Simulation summary

- Hf3Y2Si4 in P21/c: r2SCAN states at Fermi level with spin-orbit coupling 0.60 per eV per atom, cohesive energy with spin-orbit coupling 5.87 eV/atom
- Ru5TaHf2B2 in P4/mbm: r2SCAN adsorption energy of F by r2SCAN -2.679 eV
- Sn2Pd4YLa in P-6m2: r2SCAN (remark: metallic, and in good metals electrons carry most of the heat) electronic thermal conductivity by Wiedemann Franz at 300 K 32 W/(m K), bulk over shear modulus 2.63, longitudinal sound speed 4.21 km/s, transverse sound speed 2.11 km/s, mean sound speed 2.37 km/s, Debye temperature 256 K, minimum lattice thermal conductivity 0.62 W/(m K)
- SnRh2Sr2 in Fdd2: r2SCAN unscreened plasma energy of free electrons 2.35 eV, least unscreened plasma energy over polarisations 1.67 eV, lowest plasmon 10.48 eV, plasmonic quality −ε1/ε2 at 633 nm 0.03, sunlight absorbed by an opaque piece 48 %, daylight through a 10 nm film 33 %
- Cs3Cd2Br3Cl4 in Immm: r2SCAN+rVV10 nearest neighbours (Cd–Cl) 2.57 Å, nearest neighbours (Cd–Br) 2.73 Å, nearest neighbours (Cs–Cl) 3.42 Å, nearest neighbours (Cs–Br) 3.61 Å
- GaAl2BAs4 in Pmm2, neutral B vacancy, 64-atom cell, from the pure elements: PBEsol formation energy 1.34 eV
- ZnRh5Sc2B2 in P4/mbm: r2SCAN states at the Fermi level per eV per atom of its element (Sc 3d) 0.50, states at the Fermi level per eV per atom of its element (Rh 4d) 0.43, states at the Fermi level per eV per atom of its element (Zn 3d) 0.019, states at the Fermi level per eV per atom of its element (B 2p) 0.24
- BiAgLi2F6 in R3: PET-MAD-S 1.6+D3(BJ) (machine-learned potential) shear modulus (Hill average) 24.54 GPa, Young's modulus (Hill average) 62.95 GPa, elastic constant C11 91.28 GPa, elastic constant C12 40.69 GPa, elastic constant C13 25.77 GPa, elastic constant C33 73.02 GPa
- C12H8Br2N4Ni in P-1: r2SCAN+rVV10 effective density of valence states at 300 K 8.3e+19 per cm³, distance to the next valence band of its spin 0.11 eV, distance to the valence top of the other spin 0.08 eV
- Al4Co5W in P4/mmm, (101) facet, 10.9 Å film: r2SCAN surface energy 3.15 J/m2
- BiPd4Sr2As3 in P-4m2: r2SCAN quadrupole coupling size (Bi) 571 MHz, highest NQR line (Bi) 95.2 MHz
- CaHfS3 (calcium hafnium sulfide) in Pnma, (001) facet, outermost layer 2 S, subsurface S, from the bulk band edges: HSE06 surface ionization energy 6.46 eV
- AuCa in Cmcm: PBEsol density 7.212 g/cm³, mean distance to the nearest neighbour 2.854 Å, lattice constant a 5.596 Å, lattice constant c 4.905 Å, mean distance from the Ca site to its 5 nearest neighbours 2.997 Å
- zinc-blende Si0.5Ge0.5 in F-43m, fluorine–vacancy complex (F_i–V_Si), an ordered alloy: r2SCAN (remark: v_Si–F_i(-1) can rearrange into a lower defect; F_i can rearrange into a lower defect) binding energy (positive if they attract) (v_Si(0) + F_i(-1) → v_Si–F_i(-1)) 1.35 eV
- AgYSe2 in P3m1: PBEsol elastic Debye temperature 187.1 K
- (O2)SnF5 in C2: r2SCAN+rVV10 energy above hull 0.0 meV/atom, cohesive energy 3.43 eV/atom, density 3.77 g/cm³, formation energy with spin-orbit coupling -1.723 eV/atom